Calculated properties

According to MACE-MPA-0 (machine-learned potential), Ge3C (P-6m2, hexagonal) has a unit cell volume (Z = 2) of 146.4 Å³.
According to PBEsol, NbWHf2Ge8 (Pmmm, orthorhombic) has a unit cell volume (Z = 1) of 196.3 Å³.
At the r2SCAN+rVV10 level, RbErS2 (R-3m, rhombohedral) shows a volume of the unit cell (hexagonal axes) of 315.7 Å³ and a number of formula units Z of 3.
According to rev-vdW-DF2, NaBi(CO3)2 (Pmc21) has a unit cell volume of 238.8 Å³ and a number of atoms in the cell of 20.
According to r2SCANh+SOC, In3Ga5P2As6 (R3m) has a conventional cell volume (hexagonal axes, 48 atoms) of 1153 Å³ and a volume per atom of 24.02 Å³.
According to PBEsol, CuCoNi2 (F-43m) has a unit cell volume of 172.0 Å³ and a number of atoms in the cell of 16.
At the SevenNet-0 (machine-learned potential) level, LiPbCl3 (Pm, monoclinic) shows a cell volume of 156.7 Å³ and a number of formula units Z of 1.
According to PET-OMAD-S (machine-learned potential), Cu2GaBS4 (C2) has a unit-cell volume (Z = 2) of 255.0 Å³ and a volume per atom of 15.94 Å³.